Computed values

[rVV10] orthorhombic palladium diselenide (Pbca): heat of formation = -0.2 eV per atom
[LAK] NaCa2InCl6 (R3) (remark: doubtful: it includes the strain energy of another functional's geometry): heat of formation = -2.3 eV per atom
[r2SCAN meta-GGA] MgHfIrGa (F-43m): heat of formation = -0.6 eV per atom
[r2SCAN meta-GGA] CaHgGe (P6_3mc): heat of formation = -0.6 eV per atom
[r2SCAN+U] Cu3NiO(PO4)2 (P2_1/c): heat of formation = -1.7 eV per atom
[DFT (PBEsol)] ordered Cs0.5Rb0.5LiZnO2 (C222): heat of formation = -1.6 eV per atom
[r2SCAN+rVV10] ordered CuI0.5Br1.5 (Pm): heat of formation = -0.3 eV per atom
[DFT (PBEsol)] BeCu3S4 (P-43m): heat of formation = -0.4 eV per atom